Formula & Space group & System & Functional & Energy of cleavage [J m-2] \\
\hline
Bi2SSeTe & R3m & sheet, 2 layers & PBE+D3(BJ) & 0.46 \\